crystal	space group	system	theory	result
LiAcBiH	P3m1	-	HSE	calculated least direct gap 1.75 eV; calculated band gap with spin-orbit coupling 1.21 eV; calculated least direct gap with spin-orbit coupling 1.42 eV
ordered Ga0.75Al0.25N	No. 215	N antisite on the Al site	DD-RSH-CAM	transition level above valence band (+2/+1) 1.43 eV; transition level below conduction band (+2/+1) 2.71 eV; transition level above valence band (+1/0) 2.70 eV; transition level below conduction band (+1/0) 1.44 eV; transition level above valence band (0/-1) 2.82 eV; transition level below conduction band (0/-1) 1.32 eV
MgCd3SeTe2S	Pm	-	HSE	calculated smallest direct gap 1.227 eV
SnRaLiNaS4	No. 82	on the lattice of NaLiRaSnSe4	r²SCAN	calculated band gap 2.79 eV